First-principles data

crystal & space group & system & theory & remark & result \\
\hline
MnZn2 & P4/mmm & - & PBEsol & not the ground state & ρ_calc 6.394 g/cm^3; mean nearest-neighbor separation 2.509 Å; length of lattice vector a 4.242 Å; cell length c 2.680 Å; mean Zn-site bond distance (CN = 10) 2.739 Å \\
Y3ZnSi2 & Pnma & - & r2SCAN & - & density of states at the Fermi level 0.44 per eV per atom \\
CsBr3 & Pnma & - & r²SCAN+rVV10 & - & Vzz at the Cs nucleus 2.49 ×10²¹ V/m²; ηQ(Cs) 0.88; absolute value of eQV_zz/h at the cesium nucleus 0.206 MHz; highest pure quadrupole resonance frequency of cesium 0.041 MHz \\
sodium hexachlorozirconate & R-3 & two-dimensional crystal, 3 layers & r²SCAN+D3(BJ)-ATM & - & cleaving energy 0.2 J m-2 \\